{"formula": "CsKAuBi", "sg": "Ama2", "xc": "r2SCAN+D3(BJ)", "m_e* [m_0]": 0.24}